{"formula": "LiCa₂ScO₄", "sg": "#139", "xc": "r2SCAN", "volume of the conventional unit cell [Å³]": 195.4, "number of formula units Z": 2}
{"formula": "V₄Rh", "sg": "#87", "xc": "r²SCAN+SOC", "conventional cell volume [Å³]": 131.7, "number of formula units Z": 2}
{"formula": "Cs₂AuH₅", "sg": "#107", "xc": "PBEsol", "cell volume V (16 atoms) [Å³]": 355.3}
{"formula": "La₂PdSi₃", "sg": "#5", "xc": "r2SCAN", "unit cell volume [Å³]": 262.7, "number of formula units Z": 2}
{"formula": "NaLi₂MoF₆", "sg": "#148", "xc": "WC", "cell volume V (hexagonal axes, Z = 3) [Å³]": 364.8}
{"formula": "K₄BaO₃", "sg": "#119", "xc": "HSE06", "unit cell volume (Z = 2) [Å³]": 373.4}
{"formula": "NaMnF₅", "sg": "#12", "xc": "r2SCAN", "unit cell volume [Å³]": 188.2, "number of atoms in the cell": 14, "volume per atom [Å³]": 13.44}
{"formula": "In3Ga2AlP6", "sg": "Cm", "xc": "MACE-MPA-0 (machine-learned potential)", "cell volume V [Å³]": 568.8, "number of atoms in the cell": 24, "volume per atom [Å³]": 23.70}
{"formula": "AlAg₂Cu₅", "sg": "#12", "xc": "PBEsol", "cell volume V [Å³]": 209.4, "number of atoms in the cell": 16, "volume per atom [Å³]": 13.09}
{"formula": "LaCd", "sg": "#166", "xc": "PET-MAD-S 1.6 (machine-learned potential)", "volume of the conventional unit cell (hexagonal axes, Z = 3) [Å³]": 180.5}
{"formula": "Mg₂HfSiO₆", "sg": "#9", "xc": "MACE-MPA-0 (machine-learned potential)", "volume of the unit cell (40 atoms) [Å³]": 465.5, "volume per atom [Å³]": 11.64}
{"formula": "HfAuAl", "sg": "#216", "xc": "PET-OMat-S (machine-learned potential)", "unit cell volume [Å³]": 247.9, "number of formula units Z": 4, "volume per atom [Å³]": 20.66}